{"compound": "C13H14ClN3O2", "space_group": "P21", "method": "r2SCAN+rVV10", "m_e* [m_e]": 7.40}
{"compound": "Sr2Ca2Mg2AsP3", "space_group": "Cm, no. 8", "method": "r2SCAN", "min. optical phonon freq. at Γ (imag. as negative) [cm-1]": 84.16}